First-principles data

r²SCAN+U predicts that double perovskite Ca2FeOsO6 [P21/c] has a mean combined spin moment of each Fe atom and the polarization it induces of 5 μ_B and a mean combined spin moment of each Os atom and the polarization it induces of 3 μ_B.

r²SCAN+U gives FeO₄Y [I4₁/amd] a mean combined spin moment of each Fe atom and the polarization it induces of 3 μ_B.

r2SCAN predicts that GaY [Cmcm] has a mean combined spin moment of each Y atom and the polarization it induces of 0.25 μ_B.

r2SCAN predicts that IrPdPt₂ [P4/mmm] has a mean combined spin moment of each Ir atom and the polarization it induces of 0.79 μ_B.

r2SCAN gives CCr₂Si₂Y [P4/mmm] a mean combined spin moment of each Cr atom and the polarization it induces of 1.47 μ_B.

r²SCAN+U+rVV10 gives Br₃CsNi [P6₃/mmc] a mean combined spin moment of each Ni atom and the polarization it induces of 2 μ_B.

r2SCAN gives LaFeRuGe2 [I-4m2] a mean combined spin moment of each Fe atom and the polarization it induces of 2.78 μ_B.

r2SCAN predicts that KMoO₆Te [P3̄1c] has a mean combined spin moment of each Mo atom and the polarization it induces of 0.80 μ_B.

r2SCAN predicts that BaCr2As2 [I4/mmm] (remark: With all its spins parallel, the crystal lies 134 meV per spin above this order in r2SCAN, which is far more than in the model. So its spins don't follow the model, and none of these values can be relied on) has a mean combined spin moment of each Cr atom and the polarization it induces of 3.31 μ_B.

r²SCAN+U predicts that CuFe₃O₁₆P₄ [Pm] has a mean combined spin moment of each Cu atom and the polarization it induces of 2 μ_B.

r2SCAN predicts that IrMgO₆Pr₂ [P2₁/c] has a mean combined spin moment of each Ir atom and the polarization it induces of 1 μ_B.

r²SCAN+U gives Ga₄LaMn₃O₁₂ [Im3̄] a mean combined spin moment of each Mn atom and the polarization it induces of 4 μ_B.

r²SCAN+U predicts that mottramite (CuHO₅PbV) has a mean combined spin moment of each Cu atom and the polarization it induces of 1 μ_B.

r²SCAN+rVV10 predicts that Cl₇Cs₃Os [P4/mbm] has a mean combined spin moment of each Os atom and the polarization it induces of 2 μ_B.

r²SCAN+U+rVV10 gives Cl₆K₂TlV [P1̄] a mean combined spin moment of each V atom and the polarization it induces of 2 μ_B.

r²SCAN+U predicts that BaCuO₈Se₂ [P1̄] has a mean combined spin moment of each Cu atom and the polarization it induces of 1 μ_B.